r2SCANh run on LiMgMn2Te4 (space group I-4) finished: magnetic moment = 9.00 μB/formula unit
r2SCAN+rVV10 run on Ca4MgSn3 (space group I4/mcm) finished: total magnetization per formula unit = 0.00 μB